DFT results

Within PET-MAD-S 1.6 (machine-learned potential), Ag₃Ti₃S₈ (R-3m) is found to have a bulk modulus of 75 GPa. Within DFT-PBEsol, In₂AuZr (P4/mmm) is found to have a bulk modulus of 112 GPa. Within DFT (r2SCAN), Be₁₂Zr (I4/mmm) is found to have a bulk modulus of 128 GPa. Within r²SCAN+rVV10, C9H8CuN4O3 (P-1) is found to have a bulk modulus of 16 GPa. AuCdF₅ (P-1) (at the lattice parameters of CaAuF₅) was studied in DFT (r2SCAN), where its bulk modulus equals 21 GPa. Within r²SCAN+U, WCrO₄ (I4₁md) is found to have a bulk modulus of 240 GPa. Within SevenNet-0 (machine-learned potential), V₂NbC₂ (R-3m) is found to have a bulk modulus of 230 GPa. Within DFT (r2SCAN), Ti4MoN5 (I4/m) is found to have a bulk modulus of 307 GPa.